WC run on Ag5Al4 (Immm), +2.4% biaxial strain in the (010) plane finished: density of states within about 0.2 eV of the Fermi level = 0.352 states/eV per atom
DFT-r2SCAN run on Mo2GaB (P63/mmc), neutral V_Mo center, relative to the pure elements, supercell of 32 atoms finished: formation energy = 2.47 eV
OFR2 run on Ir2In3 (P-3m1) (remark: doubtful: it includes the strain energy of another functional's geometry) finished: formation energy = -0.20 eV/atom
DFT-r2SCAN run on Rh5Ge3 (Pbam) finished: plasma frequency = 2.52 eV, rms Fermi velocity = 2.37 ×10⁵ m/s, resistivity times mean free path = 20.1 ×10⁻¹⁶ Ω m², lowest plasma frequency = 1.98 eV, highest plasma frequency = 2.83 eV, resistivity times mean free path along best axis = 16.2 ×10⁻¹⁶ Ω m²
DFT-r2SCAN run on Sc6ZrAl (Cmmm) finished: elastic constant (C44) = 26.5 GPa, elastic constant (C55) = 61.5 GPa, elastic constant (C66) = 35.9 GPa
DFT-r2SCAN run on NiRh3Zn2 (Cmmm) finished: mean Bader basin volume (Ni) = 10.3 Å³, mean Bader basin volume (Rh) = 15.7 Å³, mean Bader basin volume (Zn) = 10.4 Å³
DFT-r2SCAN run on TaNb4Ga3 (I4/mcm) finished: states at Fermi level with spin-orbit coupling = 0.58 per eV per atom
r2SCAN+U run on BiMnCr2O8 (Cmmm) finished: interband ε2 (3 eV) = 3.3, interband ε2 (5 eV) = 6.7
DFT-r2SCAN run on Hf2PdPt (Pmn21) finished: field gradient Vzz (Pd) = 10.3 ×10²¹ V/m², field gradient's asymmetry (Pd) = 0.14, quadrupole coupling size (Pd) = 165 MHz, highest NQR line (Pd) = 49.2 MHz
DFT-r2SCAN run on Li4CdAl3 (P-4m2) finished: colour CIELAB (L*) = 78, colour CIELAB (a*) = 0.00, colour CIELAB (b*) = -7, colour CIELAB (C*) = 7
r2SCAN+rVV10 run on Sc2Te3 (C2/m) (remark: without LO-TO splitting) finished: highest zone-center phonon frequency = 262 cm-1
r2SCAN with HSE06 band edges run on pyrope (Mg3Al2Si3O12), Mg_Al center, under the most favorable growth conditions for the defect (remark: further charges may be stable) finished: formation energy with Fermi level in mid gap = 0.12 eV
PET-OMat-S (machine-learned potential) run on SrSc4Zn5 (P4/mmm) (remark: without LO-TO splitting) finished: highest zone-center phonon frequency = 207 cm-1
DFT-r2SCAN run on Zr2FeNiSb2 (R3m) finished: calculated band gap = 1.01 eV
r2SCAN+U run on CrNbMoO6 (C2/c) finished: calculated band gap = 0.79 eV
DFT-r2SCAN run on Sc3ZrCo (C2/m) finished: plasma frequency = 2.43 eV, rms Fermi velocity = 2.21 ×10⁵ m/s, resistivity times mean free path = 19.7 ×10⁻¹⁶ Ω m², lowest plasma frequency = 1.90 eV, highest plasma frequency = 3.07 eV, resistivity times mean free path along best axis = 13.0 ×10⁻¹⁶ Ω m²
DFT-r2SCAN run on AmGe(PO4)2 (C2/m) finished: electron density of states mass = 0.30 m_e, effective density of conduction states at 300 K = 4.1e+18 per cm³, distance to the next conduction band of its spin = 1.55 eV, distance to the conduction bottom of the other spin = 0.21 eV, hole mass = 39 m_e, hole density of states mass = 23 m_e
r2SCAN+U+rVV10 run on NiMn5Br12 (C2/m) finished: energy above hull = 5 meV/atom, density = 4.52 g/cm³
r2SCAN+rVV10 run on Ca2BiF (P21/c) finished: energy above hull = 18 meV/atom, cohesive energy = 4.23 eV/atom, density = 4.93 g/cm³, formation energy with spin-orbit coupling = -2.251 eV/atom
DFT-r2SCAN run on SrPt2Sb2 (C2/m) finished: permittivity at 633 nm (ε1) = 0.57, permittivity at 633 nm (ε2) = 18
MACE-MPA-0 (machine-learned potential) run on Pb4SnTe5 (R-3m) finished: formation energy = -0.41 eV/atom
DFT-r2SCAN run on SrSiOSe2 (P212121) finished: mean electron effective mass = 0.59 m_e
DFT-r2SCAN run on Pt5ZnP (P4/mmm) finished: resistivity at 300 K (a) = 19 μΩ cm, resistivity at 300 K (c) = 20 μΩ cm
DFT-r2SCAN run on La2FeZnC (P4/mmm) finished: log moment slope with log volume = 1.08, hydrostatic bulk modulus = 75.6 GPa